LaFeNi<sub>8</sub>Cu<sub>4</sub> (I4/mcm) by r2SCAN meta-GGA → net moment per formula unit 6.7 μB
Ni<sub>2</sub>BeZn (P4/mmm) by r2SCAN meta-GGA → net moment per formula unit 0.00 μB
PrPt (Cmcm) by r2SCAN meta-GGA (remark: 4f moments left out) → net moment per formula unit 0.00 μB
Fe<sub>2</sub>CoNi<sub>8</sub> (C2/m) by r2SCAN meta-GGA → net moment per formula unit 12.80 μB
AlB2-type MnB<sub>2</sub> (P6/mmm) by r2SCAN meta-GGA → net moment per formula unit 0.00 μB
V3Cr2Al2 (R-3m) by DFT (PBEsol) → net moment per formula unit 1.25 μB
Sc<sub>8</sub>Al<sub>2</sub>Sn (C2/m) by r2SCAN meta-GGA → net moment per formula unit 0.00 μB
Ca<sub>2</sub>MnNiO<sub>5</sub> (Ima2) by PBE+U (remark: another spin order may be lower) → net moment per formula unit 1.02 μB
CsNiRu2Sb3 (Immm) by r2SCAN+rVV10 → net moment per formula unit 0.00 μB
Ti<sub>2</sub>Cl<sub>3</sub>I<sub>3</sub> (Pm) by PBE+D3(BJ) → net moment per formula unit 0.28 μB
YScAs2 (P4/mmm) by r2SCAN meta-GGA → net moment per formula unit 0.00 μB
MnFe<sub>2</sub>Al<sub>4</sub> (R-3m) by DFT-LDA (remark: another spin order may be lower) → net moment per formula unit 4.73 μB
Hg11O4I2BrCl (P1) by r2SCAN+rVV10 → net moment per formula unit 0.00 μB
BiFeCl4 (Pban) by r2SCAN meta-GGA → net moment per formula unit 0.00 μB
Ge<sub>5</sub>Te<sub>6</sub> (R-3m) by r2SCAN+rVV10 → net moment per formula unit 0.00 μB
Pb2CoWO6 (C2/m) by r2SCAN+rVV10 → net moment per formula unit 0.00 μB